First-principles data

YRhGaAl$_4$ in P4/mmm, #123 by r2SCAN => mean Bader charge on yttrium atoms 1.38 e, mean Bader charge on rhodium atoms -4.54 e, mean Bader charge on gallium atoms -1.10 e, mean Bader charge on aluminum atoms 1.06 e